Computed values

Calculations on SrCa4Rh (space group Immm) with r²SCAN yield a cell volume V of 915.6 Å³ and a number of formula units Z of 4. With r²SCAN, we obtain for Hf5ZrS8 (space group Pm) a cell volume V (14 atoms) of 265.9 Å³. With r²SCAN, we obtain for BaSrAu2Si4P6 (space group Pm) a cell volume V of 322.0 Å³ and a number of formula units Z of 1. With r²SCAN, we obtain for Nb4Ge3 (space group P-31m) a cell volume V of 582.0 Å³ and a number of atoms in the cell of 35. With r²SCAN, we obtain for TiPd3In (space group P4/mmm) a cell volume V of 161.7 Å³, a number of atoms in the cell of 10 and a volume per atom of 16.17 Å³. Calculations on AcRuGa2 (space group Cmcm) with r²SCAN yield a cell volume V (Z = 4) of 343.2 Å³. Calculations on TiPtNiZn (space group I-4m2) with GGA-PBEsol yield a cell volume V (8 atoms) of 106.6 Å³ and a volume per atom of 13.32 Å³. With GGA-PBEsol, we obtain for VNi2Ag (space group P4/mmm) a cell volume V (4 atoms) of 50.09 Å³. Calculations on HfO2 (space group P4_2/nmc) with HSE yield a cell volume V (6 atoms) of 65.14 Å³. Calculations on Ce2Pd4CuGa3 (space group P-4m2) with GGA-PBEsol yield a cell volume V (Z = 1) of 180.1 Å³. Calculations on NaTl2LaF6 (space group C2/c) with r²SCAN+rVV10 yield a cell volume V (40 atoms) of 706.8 Å³. With r²SCAN, we obtain for MgSnN2 (space group R3m) a cell volume V (hexagonal axes, Z = 3) of 168.7 Å³.